DFT results

formula & space group & case & theory & percentage of magnetic-ion-derived states at the poorer edge of the DMFT gap Eg, reported as 0 if Eg is zero or set by a wide band [%] \\
\hline
Ti2ZrN & Cmmm & - & r2SCAN+DMFT at 600 K with a fixed double counting & 0.00 \\
Mo3VMgN6 & P6322 & double counting: fixed, bands: r2scan, kelvin: 600 & r2SCAN+DMFT at 600 K with a fixed double counting & 0.00 \\
Mo3Li4O8 & C2 & - & PBEsol+DMFT at 600 K & 0.00 \\
Pd8Si & I4/mmm & - & r2SCAN+DMFT at 600 K with a fixed double counting & 0.00 \\